Computed values

According to r²SCAN+U, LiCdVO4 in Cmcm has a unit-cell volume of 343.3 Å³ and a number of atoms in the cell of 28. At the GGA-PBEsol level, Zn5SSe3Te in Imm2, No. 44 shows a unit cell volume of 455.7 Å³ and a number of atoms in the cell of 20.